crystal	space group	functional	result
orthorhombic Mn3AlB4	Pmmm, orthorhombic	PET-OMat-S (machine-learned potential)	unit-cell volume 67.34 Å³; number of formula units Z 1
Co8SiGe	P4/m	DFT (r2SCAN)	unit-cell volume (10 atoms) 111.1 Å³
AgAlSTe	I212121	DFT (LDA)	unit-cell volume 388.5 Å³; number of formula units Z 4
tetragonal Nb3MoCo2Cu2	P4mm, tetragonal	DFT (r2SCAN)	unit-cell volume 114.1 Å³; number of formula units Z 1; volume per atom 14.26 Å³
CaAgSn2S4	P2/m	DFT (r2SCAN)	unit-cell volume (8 atoms) 179.4 Å³
cubic W2CrFe	Fm-3m, cubic	DFT (r2SCAN)	unit-cell volume 218.4 Å³; number of formula units Z 4; volume per atom 13.65 Å³
triclinic C9H10N4O3	P-1, triclinic	r2SCAN+rVV10	unit-cell volume (Z = 2) 469.0 Å³
chalcopyrite MgSiN2	I-42d, tetragonal	DFT (r2SCAN)	unit-cell volume (Z = 4) 169.0 Å³